DFT results

NpK2Cs3F9 (P-3m1, No. 164) was studied in r²SCAN+U, where its E_above_hull equals 35 meV/atom and its crystallographic density Dx equals 4.25 g/cc.
CeRbS2 (R-3m, No. 166) was studied in r²SCAN+rVV10, where its E_above_hull equals 0.0 meV/atom, its cohesive energy per atom equals 4.96 eV/atom and its crystallographic density Dx equals 4.06 g/cc.
CrCoY2O6 (P2_1/c, No. 14) was studied in r²SCAN+U, where its E_above_hull equals 6 meV/atom and its crystallographic density Dx equals 6.00 g/cc.
CoAs2O6 (P-31m, No. 162) was studied in r²SCAN+U, where its E_above_hull equals 0.0 meV/atom and its crystallographic density Dx equals 5.66 g/cc.
Within r²SCAN+U, Li3CoMn2O6 (C2) is found to have an E_above_hull of 26 meV/atom and a crystallographic density Dx of 4.44 g/cc.
Within r2SCAN, AlScZnS4 (Imma, No. 74) is found to have an E_above_hull of 38 meV/atom, a cohesive energy per atom of 4.48 eV/atom and a crystallographic density Dx of 3.26 g/cc.
Gd3BiRu4O14 (R-3m) was studied in r2SCAN, where its E_above_hull equals 3 meV/atom, its cohesive energy per atom equals 5.71 eV/atom, its crystallographic density Dx equals 8.05 g/cc and its heat of formation with spin-orbit effects included equals -2.080 eV/atom.
VPbF6 (P-1, No. 2) was studied in r²SCAN+U, where its E_above_hull equals 2 meV/atom, its crystallographic density Dx equals 5.13 g/cc and its heat of formation with spin-orbit effects included equals -2.814 eV/atom.
Within r²SCAN+U, cobalt metavanadate (Amm2, No. 38) is found to have an E_above_hull of 84 meV/atom and a crystallographic density Dx of 3.19 g/cc.
Within r2SCAN, Ca3N2 (P-3m1) is found to have an E_above_hull of 87 meV/atom, a cohesive energy per atom of 4.03 eV/atom and a crystallographic density Dx of 2.87 g/cc. In the lab, Ca3N2 (cubic, Ia-3) shows a density of 2.64 g/cm³.
Within r²SCAN+U, Li2MgCr3S6O24 (P1, No. 1) is found to have an E_above_hull of 41 meV/atom and a crystallographic density Dx of 2.85 g/cc.
Within r2SCAN, AlBe2KF8 (R-3m, No. 166) is found to have an E_above_hull of 38 meV/atom, a cohesive energy per atom of 5.13 eV/atom and a crystallographic density Dx of 2.38 g/cc.
Na3Cr(BO3)(PO4) (P21/m) was studied in r²SCAN+U, where its E_above_hull equals 17 meV/atom and its crystallographic density Dx equals 3.08 g/cc.
PaOAt2 (R3m, No. 160) was studied in r²SCAN+rVV10, where its E_above_hull equals 0.0 meV/atom, its crystallographic density Dx equals 9.73 g/cc and its heat of formation with spin-orbit effects included equals -1.943 eV/atom.
Within r2SCAN, BaHf4P6O24 (R-3, No. 148) is found to have an E_above_hull of 0.0 meV/atom, a cohesive energy per atom of 6.38 eV/atom, a crystallographic density Dx of 4.58 g/cc and a heat of formation with spin-orbit effects included of -3.063 eV/atom.
Within r2SCAN, ZrHg3S2F6 (P-3m1, No. 164) is found to have an E_above_hull of 0.0 meV/atom, a cohesive energy per atom of 3.80 eV/atom, a crystallographic density Dx of 6.34 g/cc and a heat of formation with spin-orbit effects included of -2.280 eV/atom.